Q: What does HSE06+D3 give for In₃Se₂Cl₅ in P3, No. 143?
A: The volume of the conventional unit cell (Z = 2) is 516.4 Å³.

Q: What does PET-OMat-S (machine-learned potential) give for LiNiCdIn in F-43m?
A: The unit cell volume (16 atoms) is 259.6 Å³ and the volume per atom is 16.23 Å³.

Q: What does PET-MAD-S 1.6 (machine-learned potential) give for AlSc₂N₃ in C2/m, No. 12?
A: The unit cell volume (Z = 2) is 123.1 Å³ and the volume per atom is 10.26 Å³.

Q: What does PBEsol give for Y₃AsS in P2₁/m, No. 11?
A: The unit cell volume is 239.9 Å³ and the number of atoms in the cell is 10.

Task: estimate the HSE06 result for La₂ScTe in Cmme, No. 67.
Answer: cell volume V 1084 Å³ and number of formula units Z 8

Q: What does PBE give for GdScGe in I4/mmm, No. 139?
A: The volume of the unit cell is 285.5 Å³ and the number of atoms in the cell is 12.

Q: What does HSE06 give for Cs₄Pb₃GeSb₄ in Cm, No. 8?
A: The cell volume (24 atoms) is 1004 Å³ and the volume per atom is 41.84 Å³.

Q: What does r2SCAN give for Pd₃Au in R3̄m, No. 166?
A: The volume of the unit cell (hexagonal axes) is 186.5 Å³ and the number of atoms in the cell is 12.